| compound | symmetry | case | theory | result | measured |
|---|---|---|---|---|---|
| ordered Ga0.5Al0.5N | P3m1 | under biaxial strain of +1% in the (11-20) plane | r²SCAN | effective mass of electrons 0.24 mₑ | - |
| α-zirconium | - | - | r²SCAN | phonon contribution to the basal-plane electrical resistivity at 300 K 44.48 micro-ohm cm; phonon resistivity ρ_ph parallel to c at T = 300 K 37.89 micro-ohm cm; electron-phonon coupling strength λ 0.529; 300 K electron mean free path 3.935 nm | resistivity = 40.5 μΩ cm (hexagonal, 273 K, large crystals, mean value), resistivity = 41.7 μΩ cm (hexagonal), electron–phonon coupling constant = 0.41 (empirical value) |